Computed values

compound & symmetry & case & method & phonon frequency at 50% of cumulative κ_lat (grain size 100 nm) [cm⁻¹] & phonon frequency at 90% of cumulative κ_lat (grain size 100 nm) [cm⁻¹] \\
\hline
akimotoite (magnesium metasilicate) & No. 148 & temperature: 600 K & r²SCAN & 176 & 464 \\
6H-perovskite Ir2ZrBa3O9 & - & temperature: 300 K & r²SCAN & 65 & 268 \\